{"formula": "Na4OI2 (001) deposited on Ba3P14 (010)", "xc": "r2SCAN+rVV10", "work per unit area to separate the interface into two free surfaces [J/m^2]": 0.187, "d_min (film–substrate) [angstrom]": 2.81, "dipole potential step across the interface [eV]": -0.717}